Computed values

crystal, theory, remark, result
non-crystalline 56HfO2-44TiO2 (mol%), r²SCAN+rVV10, a learned potential made the glass; this method failed its lab check; its conductivities tend to be low, Allen-Feldman thermal conductivity (100 K) 0.401 W/(m K); Allen-Feldman thermal conductivity (150 K) 0.577 W/(m K); Allen-Feldman thermal conductivity (200 K) 0.713 W/(m K); Allen-Feldman thermal conductivity (250 K) 0.814 W/(m K); Allen-Feldman thermal conductivity (400 K) 0.982 W/(m K); Allen-Feldman thermal conductivity (500 K) 1.04 W/(m K)
non-crystalline Si42Ge27Se26Te5, r²SCAN+rVV10, a learned potential made the glass; this method failed its lab check; its conductivities tend to be low, Allen-Feldman thermal conductivity (100 K) 0.200 W/(m K); Allen-Feldman thermal conductivity (150 K) 0.225 W/(m K); Allen-Feldman thermal conductivity (200 K) 0.237 W/(m K); Allen-Feldman thermal conductivity (250 K) 0.243 W/(m K); Allen-Feldman thermal conductivity (400 K) 0.251 W/(m K); Allen-Feldman thermal conductivity (500 K) 0.253 W/(m K)
non-crystalline 46La2O3-23.4ZrO2-17.5HfO2-13.1TiO2 (mol%), r²SCAN+rVV10, a learned potential made the glass; this method failed its lab check; its conductivities tend to be low, Allen-Feldman thermal conductivity (100 K) 0.417 W/(m K); Allen-Feldman thermal conductivity (150 K) 0.556 W/(m K); Allen-Feldman thermal conductivity (200 K) 0.651 W/(m K); Allen-Feldman thermal conductivity (250 K) 0.715 W/(m K); Allen-Feldman thermal conductivity (400 K) 0.810 W/(m K); Allen-Feldman thermal conductivity (500 K) 0.838 W/(m K)
amorphous Si87Mg13 oxynitride with 58% N, r²SCAN+rVV10, a learned potential made the glass; this method failed its lab check; its conductivities tend to be low, Allen-Feldman thermal conductivity (100 K) 0.473 W/(m K); Allen-Feldman thermal conductivity (150 K) 0.737 W/(m K); Allen-Feldman thermal conductivity (200 K) 0.935 W/(m K); Allen-Feldman thermal conductivity (250 K) 1.08 W/(m K); Allen-Feldman thermal conductivity (400 K) 1.34 W/(m K); Allen-Feldman thermal conductivity (500 K) 1.44 W/(m K)
non-crystalline Si0.59Sr0.33Ca0.08O0.651N0.626, r²SCAN+rVV10, a learned potential made the glass; this method failed its lab check; its conductivities tend to be low, Allen-Feldman thermal conductivity (100 K) 0.355 W/(m K); Allen-Feldman thermal conductivity (150 K) 0.479 W/(m K); Allen-Feldman thermal conductivity (200 K) 0.565 W/(m K); Allen-Feldman thermal conductivity (250 K) 0.627 W/(m K); Allen-Feldman thermal conductivity (400 K) 0.735 W/(m K); Allen-Feldman thermal conductivity (500 K) 0.772 W/(m K)
non-crystalline 54.1In2O3-29.4Al2O3-16.5ZnO (mol%), r²SCAN+rVV10, a learned potential made the glass; this method failed its lab check; its conductivities tend to be low, Allen-Feldman thermal conductivity (100 K) 0.412 W/(m K); Allen-Feldman thermal conductivity (150 K) 0.552 W/(m K); Allen-Feldman thermal conductivity (200 K) 0.651 W/(m K); Allen-Feldman thermal conductivity (250 K) 0.721 W/(m K); Allen-Feldman thermal conductivity (400 K) 0.832 W/(m K); Allen-Feldman thermal conductivity (500 K) 0.866 W/(m K)
non-crystalline 95SiO2-5TiO2 (mol%), r²SCAN+rVV10, a learned potential made the glass; the cells have voids; this method failed its lab check; its conductivities tend to be low, Allen-Feldman thermal conductivity (600 K) 1.13 W/(m K)
non-crystalline 51HfO2-27TiO2-22SiO2 (mol%), r²SCAN+rVV10, a learned potential made the glass; this method failed its lab check; its conductivities tend to be low, Allen-Feldman thermal conductivity (100 K) 0.353 W/(m K); Allen-Feldman thermal conductivity (150 K) 0.497 W/(m K); Allen-Feldman thermal conductivity (200 K) 0.606 W/(m K); Allen-Feldman thermal conductivity (250 K) 0.688 W/(m K); Allen-Feldman thermal conductivity (400 K) 0.828 W/(m K); Allen-Feldman thermal conductivity (500 K) 0.874 W/(m K)
non-crystalline Hf0.56Sc0.33Si0.11O0.734N0.734, r²SCAN+rVV10, a learned potential made the glass; this method failed its lab check; its conductivities tend to be low, Allen-Feldman thermal conductivity (600 K) 0.934 W/(m K)
non-crystalline 46HfO2-29ZrO2-25BaO (mol%), r²SCAN+rVV10, a learned potential made the glass; this method failed its lab check; its conductivities tend to be low, Allen-Feldman thermal conductivity (600 K) 0.752 W/(m K)
amorphous Si54Al33Ca13 oxide, r²SCAN+rVV10, a learned potential made the glass; the cells have voids; this method failed its lab check; its conductivities tend to be low, Allen-Feldman thermal conductivity (600 K) 1.09 W/(m K)
non-crystalline 24.2Al2O3-40.3GeO2-25.5ZrO2-10.1La2O3 (mol%), r²SCAN+rVV10, a learned potential made the glass; this method failed its lab check; its conductivities tend to be low, Allen-Feldman thermal conductivity (600 K) 1.00 W/(m K)